- Ca2Rh2Ge in Fdd2: r2SCAN volume of the conventional unit cell (Z = 8) 834.0 Å³